Computed values

At the PBEsol level, Ag$_{2}$GeSiTe$_{4}$ (No. 42) shows a conventional cell volume of 946.2 Å³, a number of formula units Z of 4 and a volume per atom of 29.57 Å³.